Computed values

* Mg6Pd5In (Immm): r2SCAN elastic constant C44 60.4 GPa, elastic constant C55 16.7 GPa, elastic constant C66 60.2 GPa
* beta-quartz GeO2: TASK (remark: doubtful) orientationally averaged effective hole mass (harmonic average) 3.699 m0
* Ba2InSbSe5 (Cmc21), electron carriers: r²SCAN+SOC maximum S²σ/τ at 300 K 6.7 ×10¹⁰ W/(m K² s), maximum S²σ/τ at 600 K 18 ×10¹⁰ W/(m K² s), maximum S²σ/τ at 900 K 28 ×10¹⁰ W/(m K² s)
* Na4Fe3AlO8 (P1): r²SCAN+U mean atomic volume 13.3 Å3/atom
* FeV3O8 (Cm): r²SCAN+U and HSE06 effective e_33 along the optimum direction 1.39 C/m2, maximum d_33 over all directions 5.1 pC/N, largest piezoelectric shear constant d 5.6 pC/N, magnitude of the hydrostatic piezoelectric strain constant 6.5 pC/N, piezoelectric voltage constant g_33 maximized over crystal orientation 36.7 mV m/N, max. thickness-mode k² 4.6 %
* SnTe2 (Pbca), (010) surface plane, top layer Te, then Sn: r²SCAN+rVV10 specific surface energy 0.20 J/m^2
* Sr2In2O5 (C2/m), (010) surface plane, top layer Sr2In2O5, then Sr2In2O5: r2SCAN theoretical E_gap at the surface 2.02 eV
* Na2MgTe2 (Ibam): r²SCAN+rVV10 effective mass of electrons along the crystallographic a axis 0.21 m0, m_e* along c 0.22 m0, conduction-band effective mass along b 0.26 m0